At the r²SCAN+rVV10 level, trigonal NbTaCSe2 [#156] shows a worst-axis ρ0λ of 451 ×10⁻¹⁶ Ω m².
According to r²SCAN, orthorhombic Ca2GeN2 [#64] has a L* value of 51, an a* (CIELAB colour) of 1, a CIELAB b* of -5 and a C* value in CIELAB color space of 5.
At the r²SCAN+SOC level, electron carriers in cubic Cs2CdFeC6N6 [#225] shows a peak thermoelectric power factor per relaxation time at room temperature of 14 ×10¹⁰ W/(m K² s), a peak thermoelectric power factor per relaxation time at 600 K of 18 ×10¹⁰ W/(m K² s) and a peak thermoelectric power factor per relaxation time at 900 K of 23 ×10¹⁰ W/(m K² s).
According to r²SCAN+U, the 2p3/2 core orbital of nickel in wolframite WNiO4 has a binding energy EB (E_VBM = 0) of 856.19 eV.